AgBaBrI2 in No. 5 | DFT-PBEsol | cell volume (Z = 4) 736.9 Å³
fluorite-type strontium fluoride | DFT (LDA) | volume of the unit cell 181.6 Å³ | number of atoms in the cell 12